First-principles data

At the HSEsol level, tetragonal Sr$_2$Cu$_2$CoO$_2$S$_2$ (space group I4/mmm) (remark: the magnetic order is undecided) shows a magnetization M of 0.00 μ_B/atom.
At the HSE06 level, the (010) monoclinic Cu$_3$O$_2$F$_2$ surface (space group P2$_1$/c) (12.0 Å thin film) (remark: doubtful: two programs disagree under PBEsol) shows a magnetization M of 0.43 μ_B/atom.
According to r2SCAN, tetragonal Fe$_{13}$CoIr$_2$ (space group P4/mmm) has a magnetization M of 2.44 μ_B/atom.
According to vdW-DF-cx, PbO2 (space group P-3m1) has a magnetization M of 0.00 μ_B/atom.